Task: estimate the r2SCAN+rVV10 with HSE06 band edges result for Mg(0001) on LiYF4(112) (scheelite structure).
Answer: n-type SBH 2.95 eV

Q: What does r2SCAN+rVV10 give for the 1L-MoSSe (S side down)/Cu(111) interface?
A: The energy per unit area to separate the interface into unrelaxed slabs is 0.980 J/m^2, the monolayer–substrate separation is 2.334 Å, the WF of the contact is 5.026 eV and the sheet-induced vacuum level shift is -0.969 eV.

Task: estimate the HSE06 with spin–orbit coupling result for Ba2ZnHfS5 in No. 36.
Answer: Seebeck coefficient at zero doping and 900 K with 1/τ(E) ∝ DOS(E) -1026 uV/K

Task: estimate the r2SCAN+rVV10 result for BaAuBi3 in No. 31.
Answer: density of states at the Fermi level 0.41 per eV per atom

Q: What does r2SCAN give for La2Ag3Zn4In in P-4m2?
A: The interband part of Im ε(ω) at a photon energy of 0.5 eV is 115, the interband part of Im ε(ω) at a photon energy of 0.75 eV is 52, the interband part of Im ε(ω) at a photon energy of 1 eV is 35, the interband part of Im ε(ω) at a photon energy of 1.25 eV is 21, the interband part of Im ε(ω) at a photon energy of 1.5 eV is 15 and the interband part of Im ε(ω) at a photon energy of 2 eV is 13.

Q: What does r2SCAN+rVV10 give for Li2Sn(OH)6·2H2O in No. 14?
A: The bulk/shear modulus ratio is 2.22, the longitudinal elastic wave velocity (v_l) is 5.34 km s⁻¹, the transverse wave speed c_T is 2.83 km s⁻¹, the average elastic wave velocity v_m is 3.16 km s⁻¹, the Debye temp. is 475 K and the minimum phonon thermal conductivity is 1.6 W/m·K.

Q: What does LAK give for MgNi2Al in No. 123?
A: The density of electronic states g(E) within roughly 0.4 eV on either side of the Fermi level is 0.495 states/eV per atom.

Task: estimate the r2SCAN result for ScZrTi2P2 in I4mm.
Answer: ⟨μ_spin(Ti)⟩ including induced moments 0.50 Bohr magnetons

Q: What does r2SCAN+rVV10 give for monolayer ZrNCl on TaN(100)?
A: The energy per unit area to separate the interface into unrelaxed slabs is 1.28 J/m^2, the monolayer–substrate separation is 2.64 Å, the WF of the contact is 3.04 eV and the sheet-induced vacuum level shift is 1.45 eV.

Task: estimate the r2SCAN result for MgPt5Si in No. 123.
Answer: 400–700 nm absorption cross section per volume of a sphere in water in the small-particle limit 12 μm²/μm³ and 700–1350 nm absorption cross section per volume of a sphere in water in the small-particle limit 4.6 μm²/μm³

Task: estimate the r2SCAN result for an electron trapped by its own lattice distortion in Ti2Ni2AlBi in No. 122 (remark: no self-trapped carrier was found).
Answer: trapping energy E_trap 0.00 eV

Q: What does HSE06 give for chlorine at an interfacial interstitial position in the PtSi(110)/Si0.5Ge0.5(111) contact (incorporated dose: 1.25x10^14 at/cm2) (remark: the Fermi level reaches a band edge; a lone dopant may differ; an idealized interface; the same calculation in r2SCAN failed its lab check)?
A: The n-type Schottky barrier height is 0.87 eV and the SBH for holes is 0.05 eV.

Task: estimate the HSE06 with spin–orbit coupling result for free holes in Cu2GaAlTe4 in No. 121.
Answer: Seebeck coefficient (1e+18 cm⁻³ doping, 900 K) 532 uV/K, Seebeck coefficient (1e+19 cm⁻³ doping, 900 K) 404 uV/K, Seebeck coefficient (1e+20 cm⁻³ doping, 900 K) 220 uV/K and Seebeck coefficient (1e+21 cm⁻³ doping, 900 K) 93 uV/K

Q: What does r2SCAN give for Nb4SiC2As in No. 187?
A: The maximum ρλ over the transport axes is 19.5 ×10⁻¹⁶ Ω m².

Q: What does r2SCAN+rVV10 give for Tl2ZnGeSe4 in I-42m?
A: The zz component of the Ge electric-field-gradient tensor in its principal axis system is -0.85 ×10²¹ V/m², the asymmetry parameter η of the Ge EFG tensor is 0.00, the magnitude of the Ge quadrupole coupling constant is 4.01 MHz, the highest nuclear quadrupole resonance frequency of germanium is 0.669 MHz, the zz component of the Se electric-field-gradient tensor in its principal axis system is 28.2 ×10²¹ V/m² and the asymmetry parameter η of the Se EFG tensor is 0.34.

Task: estimate the r2SCAN+U result for Ba4MnSn3O12 in No. 229.
Answer: √⟨u²⟩ per Cartesian component for Ba at 0 K 0.034 Å, √⟨u²⟩ per Cartesian component for Mn at 0 K 0.035 Å, √⟨u²⟩ per Cartesian component for Sn at 0 K 0.028 Å and √⟨u²⟩ per Cartesian component for O at 0 K 0.059 Å

Task: estimate the r2SCAN result for K2PbO3 in Cmc21.
Answer: stiffness matrix element C11 78.4 GPa, stiffness matrix element C12 32.6 GPa, stiffness matrix element C13 15.2 GPa, stiffness matrix element C22 55.2 GPa, stiffness matrix element C23 30.5 GPa and stiffness matrix element C33 125 GPa

Task: estimate the r2SCAN result for CaNiGa in No. 62.
Answer: bandwidth of hyperbolic dispersion 0.00 eV and interband ε_2 averaged over 800–2500 nm 36

Task: estimate the r2SCAN with spin–orbit coupling result for free holes in BaAl2Si3O4N4 in No. 36.
Answer: maximum power factor divided by relaxation time at room temperature 9.9 ×10¹⁰ W/(m K² s), maximum power factor divided by relaxation time at 600 K 15 ×10¹⁰ W/(m K² s) and maximum power factor divided by relaxation time at 900 K 18 ×10¹⁰ W/(m K² s)

Task: estimate the r2SCAN result for Hf3SiC in Cmcm.
Answer: 400–700 nm absorption cross section per volume of a sphere in water in the small-particle limit 14 μm²/μm³ and 700–1350 nm absorption cross section per volume of a sphere in water in the small-particle limit 7.2 μm²/μm³

Task: estimate the r2SCAN+U result for NaScPuBr6 in No. 163.
Answer: Sc 3d orbital occupancy per atom 1.6, Pu 6d orbital occupancy per atom 1.5, Pu 5f orbital occupancy per atom 5.7, mean energy of the filled plutonium 5f states measured from the valence band edge -0.95 eV, Br 4p orbital occupancy per atom 5.4 and mean energy of the filled bromine 4p states measured from the valence band edge -4.58 eV

Task: estimate the r2SCAN result for orthorhombic LaGaO3 in No. 62 (under biaxial strain of -1.5% in the (001) plane).
Answer: minimum optical phonon frequency ω_min at the Γ point (imaginary modes negative) 36.77 cm^-1, average electronic part of the relative permittivity 4.644 and long-wavelength refractive index n_∞ averaged over polarisation directions 2.155

Task: estimate the r2SCAN+rVV10 result for Sr2IrN in I-42d.
Answer: magnitude of the N quadrupole coupling constant 2.06 MHz and highest nuclear quadrupole resonance frequency of nitrogen 1.54 MHz

Task: estimate the r2SCAN shifted to the HSE06 gap result for Li3Ce2NpSe6 in No. 12.
Answer: refractive index at 589 nm normal to the ab plane 2.44, principal refractive index at 589 nm (30° from a) 2.70 and refractive index at 589 nm for light polarized at 30° to b 2.78